Simulation summary

At the HSE06 + SOC level, chalcopyrite copper gallium telluride (space group I$\bar{4}$2d) shows a undoped carriers of each sign (600 K) of 2e+14 per cm³ and a undoped carriers of each sign (900 K) of 2.5e+16 per cm³.

At the r²SCAN+rVV10 level, C6H6CrN4S2 (space group P212121) shows a mean Bader basin volume (Cr) of 10.5 Å³, a mean Bader basin volume (C) of 10.2 Å³, a mean Bader basin volume (N) of 19.0 Å³, a mean Bader basin volume (H) of 6.0 Å³ and a mean Bader basin volume (S) of 29.4 Å³.

At the r²SCAN + SOC level, C9H11BrN2O3 (space group P-1) shows a valence spin splitting of 0.00 meV, a valence spin splitting coefficient α of 0.00 eV Å, a conduction spin splitting of 0.00 meV and a conduction spin splitting coefficient α of 0.00 eV Å.

At the HSE06 level, CaYCuGa (space group F$\bar{4}$3m) shows a density of states within about 0.2 eV of the Fermi level of 0.441 states/eV per atom, a mean Fermi velocity of 6.023 10⁵ m/s, a shear modulus (Hill average) of 31.28 GPa, a Young's modulus (Hill average) of 78.73 GPa, an elastic constant C11 of 78.80 GPa and an elastic constant C12 of 42.08 GPa.